Simulation summary

crystal; symmetry; method; remark; average altermagnetic spin splitting (HSE06) [eV]
monoclinic ScTi2O5; Cc; a test of r2SCAN+U's magnetic order (no splitting calculated); not an altermagnet; 0.000